{"formula": "Pb2STe", "sg": "#166", "xc": "PET-OMAD-S (machine-learned potential)", "volume of the unit cell (hexagonal axes) [Å³]": 353.1, "number of atoms in the cell": 12, "volume per atom [Å³]": 29.43}